DFT results

arsenopyrite-type iridium dinitride, -2.25% biaxial strain in the (100) plane, other dimensions held
functional: DFT-HSE06
calculated smallest direct gap: 1.852 eV
mean in-plane stress σ_∥ (positive = tensile): -27.15 GPa

Ca2CuAlO5 [Ima2], at 600 K
functional: DFT-r2SCAN
κ_ph ∥ a: 2.0 W/m-K
lattice thermal conductivity κ_l in the b direction: 2.6 W/m-K
LTC along the c-axis: 2.8 W/m-K

FeCoNi, (001) film, about 11 Å thick (on the ordered crystal's own axes), with Al for the outermost Fe
functional: DFT-r2SCAN
electron spin polarization in an energy window around E_F: -66.85 %
highest spin magnetic moment among all atomic sites: 2.815 μB

Sc2CoSi2 [C2/m], (010)-oriented surface, Sc2CoSi2-terminated, with Sc2CoSi2 beneath
functional: DFT-r2SCAN
Co magnetic moment (topmost sites, within atomic spheres): 1.31 μB

Ti6Pd5Ge [Cmmm]
functional: DFT-r2SCAN
ρλ along the worst axis: 20.6 ×10⁻¹⁶ Ω m²

C12H36Br2P4Tc [I-42m]
functional: r2SCAN+rVV10
mean Bader charge on technetium atoms: 0.69 e
mean Bader charge on carbon atoms: -0.65 e
mean Bader charge on phosphorus atoms: 1.73 e
mean Bader charge on hydrogen atoms: 0.04 e
mean Bader charge on bromine atoms: -0.60 e

PdAg2F6 [P-31m]
functional: GW (G0W0 from HSE06)
calculated band gap: 2.9 eV

Mg5AgAu2In2 [P4/mbm]
functional: DFT-r2SCAN
real permittivity ε′ at 633 nm: -27
imaginary part of the dielectric function at 633 nm: 12

Li2CuW2O8 [P-1]
functional: DFT-r2SCAN
net spin moment: 0.0 μB per atom

HfTiW4 [F-43m]
functional: DFT-r2SCAN
density of states at the Fermi level: 0.36 per eV per atom

CsRbCo2Br8 [P-1]
functional: DFT-HSE06
calculated band gap: 2.2 eV

Ag2SnSeS2 [Cmc2_1], 119Sn Mössbauer spectrum
functional: r2SCAN+rVV10
Sn Mössbauer shift δ (w.r.t. CaSnO3 or SnO2): 1.59 mm/s
nuclear quadrupole splitting of Sn: 1.03 mm/s
electric field gradient (EFG) V_zz at tin nuclei: -11.6 ×10²¹ V/m²
EFG asymmetry parameter η at the Sn site: 0.65

La2Pd4SnSb3 [P-4m2], 119Sn Mössbauer spectrum
functional: DFT-r2SCAN
Sn Mössbauer shift δ (w.r.t. CaSnO3 or SnO2): 2.03 mm/s
nuclear quadrupole splitting of Sn: 1.47 mm/s
electric field gradient (EFG) V_zz at tin nuclei: -17.7 ×10²¹ V/m²
EFG asymmetry parameter η at the Sn site: 0.00

Y8PTe4Se3 [R-3m]
functional: r2SCAN+rVV10
CIE L*: 63
CIE a*: 9
b* (CIELAB color): 18
chroma C*: 20

alpha-NH4B5O6(OH)4·2H2O
functional: r2SCAN+rVV10
⟨V_Bader⟩(N): 15.7 Å³
⟨V_Bader⟩(H): 2.0 Å³
⟨V_Bader⟩(B): 1.5 Å³
⟨V_Bader⟩(O): 17.9 Å³

Rb2SrPuO6 [Fm-3m]
functional: r2SCAN shifted to the HSE06 gap + SOC
α_dir(589 nm): 0.00 per μm
ideal solar cell efficiency η (thickness L = 0.5 μm, direct absorption): 14.4 %

RhCu [Amm2]
functional: DFT-PBEsol
lowest Γ-point phonon frequency excluding acoustic modes (imaginary reported as negative): 111.5 cm⁻¹
electron-phonon mass enhancement parameter λ: 0.285
conduction-electron mean free path at 300 K: 3.767 nm

ordered TiGe0.5Si0.5 [P2_1/m], (100)-oriented surface, Ti-terminated, with Ge beneath
functional: DFT-r2SCAN
outward displacement of the outermost Ti atoms relative to the slab centre: -0.22 Å

MgHgO2 [R-3m], Fe on Mg's site
functional: r2SCAN with HSE06 band edges
E_ZPL (hole capture, initial charge 0): 2.63 eV
d_FC (hole capture, initial charge state 0): 0.20 eV
luminescence peak if a centre of charge 0 captures a hole radiatively: 2.43 eV
photoluminescence linewidth at 300 K for recombination of a valence-band hole with the defect in charge state 0: 0.24 eV

K3Ag3Ta2S8 [C2/c]
functional: r2SCAN+rVV10
K 3p orbital occupancy per atom: 6.0
centroid of the occupied K 3p PDOS (E_VBM = 0): -13.38 eV
Ag 4d orbital occupancy per atom: 9.7
centroid of the occupied Ag 4d PDOS (E_VBM = 0): -3.54 eV
Ta 5d orbital occupancy per atom: 3.8
S 3p orbital occupancy per atom: 4.7

BaZnAsF [P4/nmm]
functional: DFT-r2SCAN
root-mean-square displacement of Ba along one axis at 0 K: 0.038 Å
root-mean-square displacement of Zn along one axis at 0 K: 0.049 Å
root-mean-square displacement of As along one axis at 0 K: 0.043 Å
root-mean-square displacement of F along one axis at 0 K: 0.065 Å

TiMnAu4 [Cmmm]
functional: PBEsol+DMFT
maximum dynamically screened moment of a d shell in the paramagnetic state: 3.946 μB
maximum instantaneous local moment of a d shell: 4.027 μB

CuFeO2 [P3m1]
functional: r2SCAN+U
calculated band gap: 0.6 eV
expt.: CuFeO2 (R-3m): band gap = 1.5 eV (p-type)

Cr4N [I4_1md]
functional: DFT-r2SCAN
elastic constant C11: 234 GPa
elastic constant C12: 58.1 GPa
elastic constant C13: 37.1 GPa
elastic constant C33: 304 GPa
elastic constant C44: 92.4 GPa
elastic constant C66: 65.8 GPa

ordered CGe0.4Si0.6 [Imm2]
functional: SG4
DOS within ~0.2 eV of E_F: 0.307 states/eV per atom

YAg2CuF8 [P-1]
functional: r2SCAN+U
spin polarization at the Fermi level: 100 %

La2ScRh4Si3 [P-4m2]
functional: DFT-r2SCAN
d_NN(Rh–Si): 2.43 Å
d_NN(Sc–Rh): 2.61 Å
d_NN(La–Rh): 3.16 Å

NaBa3BiO6 [R-3c], F substituting for O, 1 in 24
functional: HISS
calculated E_gap (HOMO-LUMO): 1.725 eV
total spin moment m_s of the cell: 1 μB
highest spin magnetic moment among all atomic sites: 0.181 μB

ordered Mg0.5Zn0.5S [R3m]
functional: DFT-r2SCAN
electric field gradient (EFG) V_zz at magnesium nuclei: 0.072 ×10²¹ V/m²
EFG asymmetry parameter η at the Mg site: 0.00
magnitude of e²qQ/h at the Mg site: 0.347 MHz
highest NQR transition frequency for Mg: 0.104 MHz
electric field gradient (EFG) V_zz at zinc nuclei: -0.52 ×10²¹ V/m²
EFG asymmetry parameter η at the Zn site: 0.00

Sr3Ga2 [C2/c]
functional: DFT-r2SCAN
K_0: 27 GPa

Tl2AgICl6 [C2/m]
functional: r2SCAN+rVV10
Cl 3p orbital occupancy per atom: 5.4
centroid of the occupied Cl 3p PDOS (E_VBM = 0): -2.83 eV

baddeleyite-type niobium(V) oxynitride
functional: DFT-r2SCAN
elastic constant C11: 425 GPa
elastic constant C12: 178 GPa
elastic constant C13: 144 GPa
elastic constant C22: 514 GPa
elastic constant C23: 169 GPa
elastic constant C33: 446 GPa